DFT results

ScAgHfS4 (space group Imma)
functional: DFT-PBEsol
unit cell volume (Z = 4): 591.4 Å³

rock-salt WN
functional: DFT-r2SCAN
unit cell volume: 81.89 Å³
number of formula units Z: 4

NbAl3 (space group P4/mmm, tetragonal)
functional: DFT-HSE06
unit cell volume (Z = 1): 66.31 Å³
volume per atom: 16.58 Å³

SrPd(PO4)2 (space group C2/c, monoclinic)
functional: DFT-r2SCAN
unit cell volume: 609.6 Å³
number of atoms in the cell: 48